{"compound": "3R-tantalum(IV) sulfide", "system": "two-dimensional crystal, 2 monolayers", "method": "optB88-vdW", "cleavage energy E_cl [J/m2]": 0.46}
{"compound": "InSb₃Se₃Te₃", "space_group": "Pm, No. 6", "system": "two-dimensional crystal, 2 monolayers", "method": "PBE+D3(BJ)", "cleavage energy E_cl [J/m2]": 0.44}
{"compound": "α-GeSe", "space_group": "Pnma", "system": "sheet, 2 layers", "method": "rev-vdW-DF2", "cleavage energy E_cl [J/m2]": 0.50}
{"compound": "NiTiCl₆", "space_group": "R3, No. 146", "system": "two-dimensional crystal, layer count 1", "method": "MACE-MPA-0+D3(BJ) (machine-learned potential)", "cleavage energy E_cl [J/m2]": 0.18}
{"compound": "HfTeS2", "space_group": "P21/m", "system": "sheet, 1 layer", "method": "PBE+D3(BJ)", "cleavage energy E_cl [J/m2]": 0.51}
{"compound": "1T-titanium diselenide", "space_group": "P-3m1, No. 164", "system": "two-dimensional crystal, 4 monolayers", "method": "PBE+D3(BJ)", "cleavage energy E_cl [J/m2]": 0.61}
{"compound": "Li₃AlGa₂S₆", "space_group": "C2, No. 5", "system": "two-dimensional crystal, 3 monolayers", "method": "PET-OMat-S+D3(BJ) (machine-learned potential)", "cleavage energy E_cl [J/m2]": 0.37}
{"compound": "SbGaSe₂Te", "space_group": "R3m, No. 160", "system": "two-dimensional crystal, 3 monolayers", "method": "optB88-vdW", "remark": "doubtful: it includes the strain energy of another functional's geometry", "cleavage energy E_cl [J/m2]": 0.40}
{"compound": "r-BN", "space_group": "R3m", "system": "sheet, 4 layers", "method": "rev-vdW-DF2", "cleavage energy E_cl [J/m2]": 0.39}
{"compound": "WMoO₄", "space_group": "Cm, No. 8", "system": "two-dimensional crystal, 2 monolayers", "method": "PBE+D3(BJ)", "cleavage energy E_cl [J/m2]": 0.47}
{"compound": "β-triniobium octabromide", "system": "two-dimensional crystal, 2 monolayers", "method": "PBE+D3(BJ)", "cleavage energy E_cl [J/m2]": 0.34}
{"compound": "ZrSnS₄", "space_group": "P2/m, No. 10", "system": "two-dimensional crystal, 2 monolayers", "method": "MACE-MPA-0+D3(BJ) (machine-learned potential)", "cleavage energy E_cl [J/m2]": 0.44}